First-principles data

Formula & Symmetry & Theory & Result \\
\hline
triclinic K$_{6}$PbNiO$_{5}$ & #2 & PBE+U & volume of the unit cell 598.0 Å³; number of atoms in the cell 26 \\
monoclinic FeNi$_{5}$B$_{4}$ & #12 & PBEsol & unit cell volume 168.2 Å³; number of formula units Z 2 \\
triclinic GeTaWS$_{7}$ & #1 & r2SCAN+rVV10 & unit cell volume (40 atoms) 883.6 Å³ \\
orthorhombic ScReB$_{4}$ & #65 & r2SCAN & unit cell volume (Z = 4) 231.6 Å³; volume per atom 9.650 Å³ \\
rhombohedral Y$_{3}$ScO$_{6}$ & #148 & PET-OMAD-S (machine-learned potential) & cell volume V (hexagonal axes) 830.9 Å³; number of formula units Z 6 \\
CsLuScF7 & Amm2 & SevenNet-0 (machine-learned potential) & unit cell volume (Z = 2) 325.1 Å³; volume per atom 16.26 Å³ \\
trigonal HgSiSe & #156 & WC & unit cell volume (3 atoms) 63.85 Å³; volume per atom 21.28 Å³ \\
Ga2Al2As3Sb & Cmm2 & GFN1-xTB (tight binding) & cell volume (16 atoms) 382.5 Å³ \\
Cs2NiVCl6 & Fm-3m & r2SCAN+rVV10 & unit cell volume 976.8 Å³; number of atoms in the cell 40 \\
LiAuF6 & P63/m & r2SCAN & unit cell volume (Z = 2) 200.8 Å³ \\
C8H5IN2O6 & P-1 & r2SCAN+D3(BJ) & cell volume V 515.7 Å³; number of atoms in the cell 44 \\
monoclinic PbSiC & #8 & GAM & volume of the unit cell (Z = 4) 290.4 Å³ \\